Computed values

ordered Hf0.5Zr0.5O2 (Pc, no. 7), defect pair of a Mg atom occupying a Hf lattice site and a Sr atom occupying a Hf lattice site, ordered alloy phase / HSE06 (remark: shallow levels aren't counted) / most negative thermodynamically stable charge state: -4 e